Calculated properties

compound  symmetry  system  method  result
hexagonal IrCo5  P-62m, No. 189  -  r2SCAN+rVV10  average volume per atom 11 Å3/atom
BeZn2Te3  P3m1  -  HSE06  calculated energy gap 2.7 eV
Ca5S4Se  C2/m  +1.5% shear strain between [001] and [010]  HSE06  mean nearest-neighbour distance 2.838 Å; shortest bond length from Se to its first coordination sphere 2.908 Å; longest Se–neighbour distance in the first coordination sphere 2.942 Å
monoclinic EuTiSiO5  C2/c, No. 15  -  r²SCAN  heat of formation -3.3 eV per atom
wurtzite aluminum nitride  P6_3mc, No. 186  Au substituting for Al (Au_Al)  r2SCAN with HSE06 band edges  number of unpaired electrons in the +2 charge state 2; number of unpaired electrons in the +1 charge state 3; number of unpaired electrons in the 0 charge state 2; number of unpaired electrons in the -1 charge state 1; number of unpaired electrons in the -2 charge state 0.00
CaMg3O4  R-3m  interstitial Cu  the study of a defect (r2SCAN, against HSE06's band edges)  defect formation energy at mid-gap under the most favorable growth conditions 5.42 eV; copper interstitial defect formation energy relative to the pure element, with the Fermi level at midgap 5.42 eV
EuLuCuTe3  Cmcm  -  r2SCAN+rVV10  density-of-states mass of conduction electrons 0.65 m0; electron effective density of states (Nc) at 300 K 1.3e+19 cm^-3; energy offset of the next same-spin conduction band 0.30 eV; opposite-spin CB edge relative to the overall CB minimum 0.05 eV; m_h* 15 m0; hole density-of-states effective mass 6.4 m0
TiV5  C2/m  -  r²SCAN  ρλ figure of merit along the worst transport axis 14.8 ×10⁻¹⁶ Ω m²
orthorhombic Cu3Al  Immm, No. 71  -  r²SCAN  L* (CIELAB colour) 78; CIE a* 29; color parameter b* 3; CIELAB chroma 29
Ga(010) on top of B-terminated TiB2(0001) (aluminium diboride structure)  -  -  r2SCAN+rVV10  separation work 2.97 J m-2; angle of contact 0 °; interfacial distance 1.97 Å
rhombohedral Mg4NiPt2  R-3m, No. 166  -  r²SCAN  interband contribution to ε_2 at 0.5 eV 74; interband contribution to ε_2 at 0.75 eV 69; interband contribution to ε_2 at 1 eV 38; interband contribution to ε_2 at 1.25 eV 28; interband contribution to ε_2 at 1.5 eV 25; interband contribution to ε_2 at 2 eV 12
orthorhombic Ir5Ga3  Cmmm, No. 65  -  r²SCAN  ρλ figure of merit along the worst transport axis 18.5 ×10⁻¹⁶ Ω m²
orthorhombic WMo2NiB3  Cmcm, No. 63  -  r²SCAN  ρλ figure of merit along the worst transport axis 16.1 ×10⁻¹⁶ Ω m²
monoclinic KCeVO5  C2/c, No. 15  -  r²SCAN  E_above_hull 42 meV/atom; cohesive energy per atom 5.90 eV per atom; density ρ 3.87 g/cm³
monoclinic BaTcO4Br  C2/m, No. 12  -  r2SCAN+rVV10 shifted to the HSE06 gap  long-wavelength limit of the optical refractive index n_∞ 1.93; ε_∞ 3.72; n at 589 nm 2.05; long-wavelength Δn 0.088; birefringence at 589 nm 0.099; absorption threshold for vertical transitions at α = 1 μm⁻¹ 2.31 eV
tetragonal TiTa2Al2  P4/mbm, No. 127  -  r²SCAN  density ρ 9.189 g/cm³; mean nearest-neighbour distance 2.596 Å; lattice constant a 6.969 Å; c 3.451 Å; average Ta-site bond length (6 nearest neighbors) 2.692 Å